Simulation summary

At the DFT (r2SCAN) level, Y5Pd2In4 (space group Pbam) shows a shear modulus of 37.7 GPa, a Young's modulus of 96.4 GPa, a Poisson's ratio ν of 0.28, a crystallographic density Dx of 6.91 g/cm³, a bulk modulus −V(∂P/∂V) of 71.8 GPa and an A^U of 0.32.
At the hybrid DFT (HSE06) level, TcSiO4 (space group Cmmm) shows a calculated band gap Eg of 2.3 eV.